{"formula": "AgIn3Sb2Te2", "sg": "P-4m2", "xc": "GW (G0W0 from HSE06)", "calculated energy gap [eV]": 0.53}
{"formula": "SrIr2As2", "sg": "I4/mmm", "xc": "DFT-r2SCAN", "ρλ figure of merit along the worst transport axis [×10⁻¹⁶ Ω m²]": 17.4}
{"formula": "YNiRuB2", "sg": "I-4m2", "xc": "DFT-r2SCAN", "volume [A^3/atom]": 12.9}
{"formula": "InAlAs2", "sg": "R3m", "xc": "r²SCAN + spin-orbit coupling", "intrinsic σ/τ at 600 K [×10¹⁸ per Ω m s]": 0.00013, "intrinsic σ/τ at 900 K [×10¹⁸ per Ω m s]": 0.0069}
{"formula": "KDy(C2O4)(SO4)·H2O", "sg": "P21/c", "xc": "r²SCAN+rVV10", "nearest-neighbour bond length d(H–O) [angstrom]": 0.98, "nearest-neighbour bond length d(C–O) [angstrom]": 1.25, "nearest-neighbour bond length d(S–O) [angstrom]": 1.47, "nearest-neighbour bond length d(Dy–O) [angstrom]": 2.28, "nearest-neighbour bond length d(K–O) [angstrom]": 2.72}
{"formula": "LiPu4O12", "sg": "P-1", "xc": "r²SCAN+U", "number of 6d electrons per plutonium atom in filled states": 1.4, "plutonium 6d band centre (filled states only, valence band top at zero) [eV]": -4.00, "number of 5f electrons per plutonium atom in filled states": 4.8, "plutonium 5f band centre (filled states only, valence band top at zero) [eV]": -1.98, "number of 2p electrons per oxygen atom in filled states": 4.4, "oxygen 2p band centre (filled states only, valence band top at zero) [eV]": -3.16}
{"formula": "CoB", "sg": "Pnma", "xc": "DFT-r2SCAN", "remark": "without LO-TO splitting", "ω_max(Γ) [cm⁻¹]": 735}
{"formula": "UOTe", "sg": "P4/nmm", "xc": "DFT-HSE06", "net spin moment [μB/atom]": 0.67}